Simulation summary

Hf$_2$ZrVN$_4$ in P$\bar{6}$m2 was studied in AM05, where its conventional cell volume (Z = 1) equals 85.57 Å³ and its volume per atom equals 10.70 Å³. Within r²SCAN+rVV10, Rb$_8$Cu$_3$Pd$_9$S$_{16}$ in P2/m is found to have a unit cell volume (Z = 1) of 857.5 Å³.